Calculated properties

Crystal & Symmetry & Method & Reflectivity at 450 nm [%] & Reflectivity at 550 nm [%] & Reflectivity at 633 nm [%] & Reflectivity at 650 nm [%] \\
\hline
Y5BiSe5 (yttrium bismuth selenide) & C2/m & r²SCAN+rVV10 & 24 & 22 & 15 & 13 \\